compound, symmetry, method, result
lanthanum aluminate (LaAlO3), No. 140, DFT (r2SCAN), mean Bader charge on lanthanum atoms 2.15 e; mean Bader charge on aluminum atoms 2.59 e; mean Bader charge on oxygen atoms -1.58 e
Pt8Ga2Sn, No. 12, DFT (r2SCAN), mean Bader charge on platinum atoms -0.39 e; mean Bader charge on gallium atoms 0.97 e; mean Bader charge on tin atoms 1.16 e
Mg4Pt3Au, No. 166, DFT (r2SCAN), mean Bader charge on magnesium atoms 1.63 e; mean Bader charge on platinum atoms -1.72 e; mean Bader charge on gold atoms -1.38 e
strontium orthogermanate (Sr2GeO4), No. 40, DFT (r2SCAN), mean Bader charge on strontium atoms 1.63 e; mean Bader charge on germanium atoms 2.36 e; mean Bader charge on oxygen atoms -1.40 e
CsNa2SbBr6, No. 146, r2SCAN+rVV10, mean Bader charge on cesium atoms 0.86 e; mean Bader charge on sodium atoms 0.87 e; mean Bader charge on antimony atoms 1.44 e; mean Bader charge on bromine atoms -0.67 e
BaSn4, Cmcm, DFT (r2SCAN), mean Bader charge on barium atoms 1.16 e; mean Bader charge on tin atoms -0.29 e
Y2Ir2Al, No. 71, DFT (r2SCAN), mean Bader charge on yttrium atoms 1.69 e; mean Bader charge on iridium atoms -2.49 e; mean Bader charge on aluminum atoms 1.60 e
SrCaMnTiO6, No. 4, r2SCAN+U, mean Bader charge on strontium atoms 1.61 e; mean Bader charge on calcium atoms 1.62 e; mean Bader charge on manganese atoms 2.03 e; mean Bader charge on titanium atoms 2.36 e; mean Bader charge on oxygen atoms -1.27 e
Y8P3Se4S, R-3m, DFT (r2SCAN), mean Bader charge on yttrium atoms 1.77 e; mean Bader charge on phosphorus atoms -2.12 e; mean Bader charge on selenium atoms -1.52 e; mean Bader charge on sulfur atoms -1.69 e